Simulation summary

Formula  Space group  Case  Theory  Result  experimental value
beta-SrCN2  -  -  DFT (r2SCAN)  calculated density 3.08 g/cm^3; formation energy with respect to competing phases -415 meV atom⁻¹; cohesive energy per atom 5.73 eV per atom  -
CaAuSn  F-43m  -  DFT (r2SCAN)  calculated density 7.57 g/cm^3; formation energy with respect to competing phases 89 meV atom⁻¹; cohesive energy per atom 3.63 eV per atom; density of states at the Fermi level 0.69 per eV per atom  -
La2O3  P6_3/mmc  -  DFT (r2SCAN)  calculated density 6.43 g/cm^3; cohesive energy per atom 6.85 eV per atom  La2O3 (P-3m1): density 6.51 g/cm³ (theoretical full density), cohesive energy 7.04 eV per atom
TlCa2BiO6  P2_1/c  -  DFT (r2SCAN)  calculated density 7.12 g/cm^3; formation energy with respect to competing phases -4 meV atom⁻¹; cohesive energy per atom 4.45 eV per atom  -
LiTi  Pm-3m  no spin  DFT (PBE)  calculated density 2.85 g/cm^3; cohesive energy per atom 2.94 eV per atom; density of states at the Fermi level 1.49 per eV per atom  -
Ba3FeO5  I4/mcm  -  DFT (r2SCAN)  calculated density 5.86 g/cm^3; cohesive energy per atom 5.28 eV per atom  -
Co5Mo7N12  R-3  -  DFT (r2SCAN)  calculated density 8.14 g/cm^3; cohesive energy per atom 5.39 eV per atom; density of states at the Fermi level 0.084 per eV per atom  -
NiAs-type LaI  -  -  DFT (r2SCAN)  calculated density 6.58 g/cm^3; cohesive energy per atom 3.85 eV per atom; density of states at the Fermi level 0.45 per eV per atom  -
VFeCoBe  F-43m  -  DFT (r2SCAN)  calculated density 7.23 g/cm^3; formation energy with respect to competing phases 41 meV atom⁻¹; cohesive energy per atom 4.65 eV per atom  -
MnIn2VI6  P21/c  -  r2SCAN+U+rVV10  calculated density 5.31 g/cm^3  -
Hf6GeAs2  P-62m  -  DFT (r2SCAN)  calculated density 12.46 g/cm^3; cohesive energy per atom 6.10 eV per atom; density of states at the Fermi level 0.29 per eV per atom  -
CaGa2  Imma  -  DFT (r2SCAN)  calculated density 4.74 g/cm^3; formation energy with respect to competing phases 22 meV atom⁻¹; cohesive energy per atom 3.17 eV per atom; density of states at the Fermi level 0.26 per eV per atom  -
CuBeInS3  P2_1  -  DFT (r2SCAN)  calculated density 4.21 g/cm^3; formation energy with respect to competing phases 30 meV atom⁻¹; cohesive energy per atom 3.96 eV per atom  -
L21 Rh2MnSn  -  -  r2SCAN+rVV10  calculated density 10.42 g/cm^3; formation energy with respect to competing phases -154 meV atom⁻¹; cohesive energy per atom 5.26 eV per atom; density of states at the Fermi level 0.29 per eV per atom  -
MnF2  P4_2/nmc  -  r2SCAN+U  calculated density 4.39 g/cm^3  MnF2 (tetragonal, P42/mnm): density 3980 kg/m³ (298 K)
ZrMnPO  P4/nmm  -  r2SCAN+rVV10  calculated density 6.06 g/cm^3; formation energy with respect to competing phases 134 meV atom⁻¹; cohesive energy per atom 5.87 eV per atom; density of states at the Fermi level 0.21 per eV per atom  -